Simulation summary

Task: estimate the r²SCAN result for GeMnO (Cm).
Answer: electrons per atom (filled shells, O 2p) 5.1 and band centre from the Fermi level (filled shells, O 2p) -5.15 eV

Task: estimate the r²SCAN result for BTeZr$_{3}$ (Cmcm).
Answer: electrons per atom (filled shells, Zr 4d) 3.1, band centre from the Fermi level (filled shells, Zr 4d) -2.05 eV, electrons per atom (filled shells, B 2p) 2.6, band centre from the Fermi level (filled shells, B 2p) -2.07 eV, electrons per atom (filled shells, Te 5s) 1.6 and band centre from the Fermi level (filled shells, Te 5s) -12.98 eV